First-principles data

* silicon (Si), gallium–nickel defect pair (Ga_Si–Ni_i): HSE06 net magnetic moment of the defect with charge 0 1 μB, net magnetic moment of the defect with charge -1 0 μB
* cuprite copper(I) oxide, chlorine–zinc defect pair (ClO–ZnCu): HSE06 (remark: the host may rearrange around Cl_O–Zn_Cu(-2)) net magnetic moment of the defect with charge -2 0 μB